First-principles data

r2SCAN+U+rVV10 predicts that trigonal Mn2GeI6 in P-31m has a barrier height for layer gliding of 1.12 meV/Å² and a sliding barrier ΔE_slide (larger value if there are two inequivalent gaps) of 1.12 meV/Å².

r2SCAN+rVV10 gives trigonal K6Na6C28H9 in P3 a barrier height for layer gliding of 0.12 meV/Å² and a sliding barrier ΔE_slide (larger value if there are two inequivalent gaps) of 0.12 meV/Å².